Computed values

Crystal  Space group  Method  Remark  Result
triclinic BaGeO2  P1, #1  DFT (r2SCAN)  -  unit-cell volume 1474 Å³; number of atoms in the cell 80
orthorhombic CrFePt2  Pmm2, #25  MACE-MPA-0 (machine-learned potential)  not the ground state  volume of the conventional unit cell 56.58 Å³; number of atoms in the cell 4; volume per atom 14.14 Å³